Computed values

According to r2SCAN + spin-orbit coupling, CdSb2Yb2 in Cmc21, orthorhombic (remark: The undoped crystal's own electrons and holes change the coefficient by 10 μV/K or more up to 10²¹ per cm³ at 300 K, up to 10²¹ at 600 K and up to 10²¹ at 900 K, and the second set's often at heavier doping and lower temperature too. Those values, of which some even have their sign reversed, hang on the overlap, and on giving electrons and holes the same relaxation time. r2SCAN can close a real gap. HSE06 gives these bands no gap; The holes are so heavy that they may hop rather than move in bands, which the calculation assumes) has a Seebeck coefficient at zero doping and 300 K with 1/τ(E) ∝ DOS(E) of -101 uV/K, a Seebeck coefficient at zero doping and 600 K with 1/τ(E) ∝ DOS(E) of -58 uV/K and a Seebeck coefficient at zero doping and 900 K with 1/τ(E) ∝ DOS(E) of -27 uV/K.
According to r2SCAN + spin-orbit coupling, Ba5Sb2OSe in P4/mmm (remark: The undoped crystal's own electrons and holes change the coefficient by 10 μV/K or more up to 10¹⁸ per cm³ at 900 K, and the second set's often at heavier doping and lower temperature too. Those values hang on the gap, and on giving electrons and holes the same relaxation time. r2SCAN usually makes a gap too narrow) has a Seebeck coefficient at zero doping and 600 K with 1/τ(E) ∝ DOS(E) of -157 uV/K and a Seebeck coefficient at zero doping and 900 K with 1/τ(E) ∝ DOS(E) of -99 uV/K.
At the HSE06 + spin-orbit coupling level, CuHg2GaS4 in I-4 shows a Seebeck coefficient at zero doping and 600 K with 1/τ(E) ∝ DOS(E) of -785 uV/K and a Seebeck coefficient at zero doping and 900 K with 1/τ(E) ∝ DOS(E) of -507 uV/K.
According to HSE06 + spin-orbit coupling, InP3Si in Pnma, orthorhombic has a Seebeck coefficient at zero doping and 600 K with 1/τ(E) ∝ DOS(E) of 93 uV/K and a Seebeck coefficient at zero doping and 900 K with 1/τ(E) ∝ DOS(E) of 146 uV/K.
At the r2SCAN + spin-orbit coupling level, Ga2MgN4Sn in I-42m, tetragonal shows a Seebeck coefficient at zero doping and 900 K with 1/τ(E) ∝ DOS(E) of -876 uV/K.
According to r2SCAN + spin-orbit coupling, ZnSe in R3m has a Seebeck coefficient at zero doping and 900 K with 1/τ(E) ∝ DOS(E) of -994 uV/K.
According to r2SCAN + spin-orbit coupling, InPSZn in R3m, rhombohedral has a Seebeck coefficient at zero doping and 600 K with 1/τ(E) ∝ DOS(E) of -1003 uV/K and a Seebeck coefficient at zero doping and 900 K with 1/τ(E) ∝ DOS(E) of -676 uV/K.
At the r2SCAN + spin-orbit coupling level, Ca2N2Zn in I4/mmm, tetragonal (remark: The undoped crystal's own electrons and holes change the coefficient by 10 μV/K or more up to 10¹⁹ per cm³ at 900 K, and the second set's often at heavier doping and lower temperature too. Those values hang on the gap, and on giving electrons and holes the same relaxation time. r2SCAN usually makes a gap too narrow. HSE06 gives these bands a gap of 1.63 eV) shows a Seebeck coefficient at zero doping and 600 K with 1/τ(E) ∝ DOS(E) of 293 uV/K and a Seebeck coefficient at zero doping and 900 K with 1/τ(E) ∝ DOS(E) of 139 uV/K.